First-principles data

## ordered In0.5Al0.5P0.5Sb0.5 (P3m1, trigonal)
DFT (r2SCAN) results
remark: doubtful: it includes the strain energy of another functional's geometry
heat of formation: -0.34 eV per atom

## CaCsP3O9 (Pnma, orthorhombic)
r2SCAN+rVV10 results
heat of formation: -2.67 eV per atom

## YbLuMgSi2 (Cmmm)
DFT (r2SCAN) results
heat of formation: -0.66 eV per atom

## Os2ReTa3Si3 (Ima2, orthorhombic)
DFT-PBE results
heat of formation: -0.51 eV per atom

## HgTlLiSe2 (I-4m2, tetragonal)
DFT (r2SCAN) results
heat of formation: -0.65 eV per atom

## Be3Mg5B12 (R-3m, rhombohedral)
DFT-PBE results
heat of formation: -0.04 eV per atom

## BiSn2PdSr (I4mm, tetragonal)
DFT (r2SCAN) results
heat of formation: -0.53 eV per atom

## AlB2-type molybdenum diboride
DFT-PBEsol results
heat of formation: -0.34 eV per atom
lab value: formation enthalpy -96.2 kJ/mol (hexagonal, 298 K)

## BiSr3Br3 (Pm-3m, cubic)
DFT (r2SCAN) results
heat of formation: -1.96 eV per atom

## VZn2 (Fd-3m)
DFT-PBE results
heat of formation: 0.06 eV per atom

## digallium triselenide (Ga2Se3) (C2221, orthorhombic)
hybrid DFT (HSE06) results
heat of formation: -0.68 eV per atom
lab value: Ga2Se3 (phase not stated): formation enthalpy -406 kJ/mol, or -0.841 eV/atom (298 K, emf cell)

## BaNaGe2 (Pnma, orthorhombic)
r2SCAN+rVV10 results
heat of formation: -0.53 eV per atom

## AuNa3 (Fm-3m, cubic)
DFT (r2SCAN) results
heat of formation: -0.17 eV per atom

## vacancy-ordered double perovskite potassium hexachlorotitanate(IV)
r2SCAN+rVV10 results
heat of formation: -2.15 eV per atom
lab value: formation enthalpy -1747 kJ/mol

## platinum manganese (MnPt) (I41/amd, tetragonal)
DFT (r2SCAN) results
heat of formation: -0.65 eV per atom

## Cs6Pd2Pt (P-3m1)
DFT-PBE results
heat of formation: 0.03 eV per atom

## Mg5CaSbAs3 (P3m1, trigonal)
DFT (r2SCAN) results
heat of formation: -0.86 eV per atom

## PdCa2Br6 (C2/m, monoclinic)
r2SCAN+rVV10 results
heat of formation: -1.53 eV per atom

## ordered Hf0.25Ti0.75C (Pm-3m, cubic)
DFT-PBEsol results
heat of formation: -0.89 eV per atom

## Au4LaNaO8 (I-4, tetragonal)
DFT (r2SCAN) results
heat of formation: -1.13 eV per atom

## CsZnAuCl4 (C2)
r2SCAN+rVV10 results
heat of formation: -1.36 eV per atom

## Cu3Ta2Hf2 (P6/mmm, hexagonal)
DFT (r2SCAN) results
heat of formation: -0.06 eV per atom

## CuAg2O2 (Immm, orthorhombic)
hybrid DFT (HSE06) results
heat of formation: -0.23 eV per atom

## RbTl3Te2O6 (C2, monoclinic)
r2SCAN+rVV10 results
heat of formation: -1.17 eV per atom

## NiMgF6 (R-3, rhombohedral)
DFT (r2SCAN) results
heat of formation: -2.50 eV per atom

## Sr2LiGe3 (Fmmm, orthorhombic)
DFT (r2SCAN) results
heat of formation: -0.65 eV per atom

## vanadium mononitride (VN) (R-3m, rhombohedral)
DFT-PBE results
heat of formation: -1.08 eV per atom
lab value: VN (Fm-3m): formation enthalpy -217.2 kJ/mol (298 K)

## potassium hydrogen disilicate (KSi2O4(OH)) (P212121, orthorhombic)
r2SCAN+rVV10 results
heat of formation: -2.61 eV per atom

## WNbK3O7 (Cm, monoclinic)
DFT (r2SCAN) results
heat of formation: -2.50 eV per atom

## CuAgCs2Br6 (Cmmm, orthorhombic)
HSEsol results
heat of formation: -1.01 eV per atom

## GaNiNa2F7 (Imma, orthorhombic)
optB88-vdW results
remark: not the ground state; doubtful: it includes the strain energy of another functional's geometry
heat of formation: -2.65 eV per atom

## BeSr3O4 (R-3c, rhombohedral)
DFT (r2SCAN) results
heat of formation: -2.98 eV per atom